crystal, space group, case, functional, remark, result
AlZn2Pt, Pmmn, -, r²SCAN, -, real part ε1 of the complex permittivity for 633 nm light -1.6; imaginary dielectric function ε2(633 nm) 17
BiZnCa2Sb, Cmc21, -, r2SCAN+rVV10, -, bulk/shear modulus ratio 1.56; longitudinal sound velocity vL 3.67 km s⁻¹; transverse elastic wave velocity vt 2.16 km s⁻¹; average sound velocity 2.39 km s⁻¹; Debye characteristic temperature 234 K; minimal lattice thermal conductivity (k_min) 0.48 W m⁻¹ K⁻¹
pyrite-type PtSb2, Pa-3, -, GGA-PBEsol, -, bulk modulus K 121 GPa
MgHfPt6, P4/mmm, -, r²SCAN, -, formation energy from the elements -0.9 eV atom⁻¹
Bi2EuCa2, P-3m1, -, HSE, -, theoretical bandgap energy 1.3 eV
Nb3AsP6O24, R3, -, r²SCAN, -, electric field gradient (EFG) Vzz at arsenic nuclei -3.84 ×10²¹ V/m²; (Vxx − Vyy)/Vzz at the As site 0.00; As NQCC (absolute value) 28.9 MHz; highest As NQR frequency 14.4 MHz
orthorhombic magnesium silicon nitride, -, -, r²SCAN, -, percent change in lattice parameter a per 1% change in volume 0.35; axial strain εb (%) at a volume strain of 1% 0.29; % change in c per 1% change in cell volume 0.36
SrSn2Cl6·5H2O, C2/c, point defect In_Sn, DD-RSH-CAM, -, transition level (-/+) above Ev 3.10 eV; transition level (-/+) below Ec 3.05 eV
Ge3As2Se6, R-3m, holes, HSE06 with spin–orbit coupling, -, Seebeck coefficient S at T = 300 K and doping concentration 1e+18 cm⁻³ 475 μV K⁻¹; Seebeck coefficient S at T = 300 K and doping concentration 1e+19 cm⁻³ 276 μV K⁻¹; Seebeck coefficient S at T = 300 K and doping concentration 1e+20 cm⁻³ 71 μV K⁻¹
tetragonal copper manganese arsenide(100) slab, P4/nmm, "top layer a half layer of MnCuAs, then MnCuAs", r²SCAN, -, WF 4.3 eV
SbS2, C2/m, at a temperature of 300 K, r2SCAN+rVV10, -, 50% quantile of the κL-weighted phonon frequency distribution 46 1/cm; 90% quantile of the κL-weighted phonon frequency distribution 115 1/cm
LaY3Rh4, R-3m, -, r²SCAN, -, electric field gradient (EFG) Vzz at lanthanum nuclei 0.40 ×10²¹ V/m²; (Vxx − Vyy)/Vzz at the La site 0.00; La NQCC (absolute value) 2.00 MHz; highest La NQR frequency 0.428 MHz
ε-SnCu3, Pmmn, at a temperature of 300 K, r²SCAN, -, median phonon mean free path for heat conduction 6.6 nm; median speed of heat-carrying phonons 1.9 km s⁻¹; median relaxation time τ of the heat carriers 3.2 ps
CuFeMn2N, P4/mmm, -, r2SCAN with spin–orbit coupling, -, orbital moment per Cu atom (M ∥ c) 0.015 μ_B; Cu orbital moment for magnetization along the a axis 0.016 μ_B
HgZn4SSe4, R3m, +0.5% biaxial strain in the (10-10) plane, r²SCAN, without LO-TO splitting, maximum zone-center phonon frequency (no LO-TO splitting) 314 1/cm
AuMgCa, Pnma, -, r²SCAN, -, ρλ figure of merit along the worst transport axis 20.6 ×10⁻¹⁶ Ω m²
cesium tin(IV) iodide, Fm-3m, -, HSE06+D3, -, highest Γ-point phonon frequency including LO-TO splitting 187 1/cm
HSbS2, C2/m, "(010) biaxial strain, ε = +0.8%", BEEF-vdW, -, strain-induced change in total energy 0.134 meV/atom; mean in-plane stress σ∥ (positive = tensile) 0.195 GPa
R-3m Pt2Te3(0001) on Pm-3m BaMoO3(100), -, -, r2SCAN+rVV10, -, ideal work of separation 0.890 J m-2; d_min (film–substrate) 3.38 Å; contact potential Vc 3.04 eV
Zn4AuBa5, P4/mmm, -, GAM, -, "near-Fermi-level density of states (DOS, window half-width ≈ 0.2 eV) 0.958 states/eV per atom"
V8ZnMg3O16, C2, at a temperature of 600 K, r2SCAN+U, -, grain-interior phonon thermal conductivity parallel to a at 100 nm grain size 6.2 W m⁻¹ K⁻¹; lattice thermal conductivity along the b axis within a single 100 nm grain 6.5 W m⁻¹ K⁻¹; lattice contribution to the thermal conductivity along c within one grain of size 100 nm 6.1 W m⁻¹ K⁻¹
WNa2Cl6, P21/c, -, r2SCAN+U+rVV10, -, m* of holes at 21° from the normal to (100) 5.1 m_e; hole effective mass along the b axis 8.6 m_e; effective mass of holes in the [10−1] direction 36 m_e
BiAg3S4, I-42m, -, HSE, doubtful, theoretical minimum direct band gap 0.244 eV
VPbF5, I4/m, -, HSE, -, maximum absolute site-projected moment within V spheres 1.52 μ_B
Ni2LuB2, C2/c, -, r²SCAN, -, Ni NQCC (absolute value) 9.87 MHz; highest Ni NQR frequency 5.53 MHz; electric field gradient (EFG) Vzz at boron nuclei 0.87 ×10²¹ V/m²; (Vxx − Vyy)/Vzz at the B site 0.59; B NQCC (absolute value) 0.851 MHz; highest B NQR frequency 0.450 MHz
Zr2S, Pnma, -, r²SCAN, -, mean atomic volume 19 Å³ per atom
AgPt3P, C2/m, -, r²SCAN, -, density of states at the Fermi energy including spin-orbit interaction 0.34 per eV per atom
Rb2SiAs2, Ibam, at a temperature of 600 K, r2SCAN+rVV10, -, median phonon mean free path for heat conduction 8.3 nm; median speed of heat-carrying phonons 2.1 km s⁻¹; median relaxation time τ of the heat carriers 3.7 ps
PuS2Br2, C2/m, -, r2SCAN+rVV10, -, exfoliation energy 12.3 meV/Å²; E_exfoliation 56 meV/atom; exfoliation energy E_exf referenced to a more stable stacking sequence 12.7 meV/Å²
CuRu2Nb, P4/mmm, constrained to the NbRu2Pt lattice, optB88-vdW, -, "near-Fermi-level density of states (DOS, window half-width ≈ 0.2 eV) 1.103 states/eV per atom; avg. Fermi velocity vF 3.121 10⁵ m/s"
YbMgGa4, P-6m2, -, HSE06 with spin–orbit coupling, -, "thermopower S (undoped, a direction, 300 K) -13 μV K⁻¹; thermopower S (undoped, a direction, 600 K) -23 μV K⁻¹; thermopower S (undoped, a direction, 900 K) -30 μV K⁻¹; Seebeck coefficient along c at zero doping and T = 300 K 5 μV K⁻¹; Seebeck coefficient along c at zero doping and T = 600 K 10 μV K⁻¹; Seebeck coefficient along c at zero doping and T = 900 K 15 μV K⁻¹"
iridium (111) on top of rhombohedral perovskite-structured lanthanum aluminate (10−14), -, -, r2SCAN+rVV10, -, interface distance d_int 2.02 Å